SevenNet-0 (machine-learned potential) run on tetragonal scheelite BiVO4 in I41/a finished: volume of the conventional unit cell (24 atoms) = 315.7 Å³, volume per atom = 13.16 Å³